Calculated properties

compound, symmetry, theory, unit-cell volume [Å³], number of formula units Z
tetragonal AuAg4Zn4 intermetallic, "I4/mmm, No. 139", r2SCAN+D3(BJ)-ATM+SOC, 280.8, 2